| Compound | Space group | Functional | States at the Fermi level [per eV per atom] |
|---|---|---|---|
| Li3Zn2Sn4 | P63/mmc | r2SCAN | 0.20 |
| Ca2Cu4InSn3 | P-4m2 | r2SCAN | 0.37 |
| La5Sn3 | I4/mcm | r2SCAN | 0.83 |
| La2MnPd4Ge3 | P-4m2 | r2SCAN | 0.46 |